Computed values

Hf7Co6 [R-3m]
functional: r2SCAN+rVV10
cell volume (hexagonal axes): 603.8 Å³
number of atoms in the cell: 39

Sc4PtAg3 [P4/mmm]
functional: r2SCAN
unit cell volume (8 atoms): 154.7 Å³
volume per atom: 19.34 Å³

DyNi3Al9 [R32]
functional: r2SCAN
conventional cell volume (hexagonal axes, Z = 6): 1237 Å³
volume per atom: 15.86 Å³

HgMnSe2 [R3m]
functional: r2SCAN+rVV10
remark: not the ground state
unit cell volume (hexagonal axes, 24 atoms): 651.4 Å³

Heusler MnNi2Sn [Fm-3m]
functional: PBE
unit cell volume (16 atoms): 222.4 Å³

Si4CGe3 [Amm2]
functional: PBEsol
cell volume V: 292.1 Å³
number of formula units Z: 2

Sn3CSi20 [P3m1]
functional: MACE-MPA-0 (machine-learned potential)
cell volume V (24 atoms): 506.8 Å³

CoPt4Fe3 [I4/mmm]
functional: HSE06
remark: not the ground state; doubtful: the cells may be in different spin or electronic states, so their differences needn't come from the stated change
cell volume V (16 atoms): 226.9 Å³

L11 NiCu [R-3m]
functional: PBEsol
volume of the conventional unit cell (hexagonal axes, Z = 3): 64.52 Å³
volume per atom: 10.75 Å³

GeSnC2 [P-4m2]
functional: PET-MAD-S 1.6+D3(BJ) (machine-learned potential)
cell volume V: 55.23 Å³
number of formula units Z: 1
volume per atom: 13.81 Å³

Na3PbF7 [Cm]
functional: r2SCAN
unit-cell volume (22 atoms): 308.7 Å³

LuTi5 [P6/mmm]
functional: PBE
cell volume: 120.7 Å³
number of formula units Z: 1
volume per atom: 20.11 Å³

fcc Ti
functional: EAM (force field)
unit cell volume (4 atoms): 71.72 Å³

RhCo [P-6m2]
functional: PBE
cell volume V: 25.71 Å³
number of atoms in the cell: 2

Sc3HfTa2P6 [C2/m]
functional: PET-OMAD-S (machine-learned potential)
unit cell volume (24 atoms): 407.0 Å³

Y2AgSn [P4/mmm]
functional: r2SCAN
volume of the unit cell: 101.3 Å³
number of formula units Z: 1

CdZnSn2Sb4 [Fmm2]
functional: PBE
conventional cell volume: 1099 Å³
number of formula units Z: 4

Sr2Se3 [P-1]
functional: HISS
cell volume: 149.6 Å³
number of atoms in the cell: 5

LaAg2Sn [P6_3/mmc]
functional: r2SCAN
volume of the conventional unit cell: 193.3 Å³
number of formula units Z: 2

LiCrSe2 [Cmmm]
functional: r2SCAN
volume of the unit cell (32 atoms): 591.0 Å³
volume per atom: 18.47 Å³

MgH4ZnO4 [P2/m]
functional: PBE+D3(BJ)
cell volume: 80.14 Å³
number of formula units Z: 1

SrPr2Si2S8 [Cc]
functional: r2SCAN
unit-cell volume (Z = 4): 1281 Å³
volume per atom: 24.64 Å³

TaSn [F-43m]
functional: LAK
cell volume V: 266.9 Å³
number of formula units Z: 4

Zn3Ga5 [R-3m]
functional: MACE-MPA-0 (machine-learned potential)
cell volume (hexagonal axes, Z = 3): 424.1 Å³